CaLaNiH$_{5}$ (I4mm)
functional: r2SCAN
calculated bandgap energy: 0.00 eV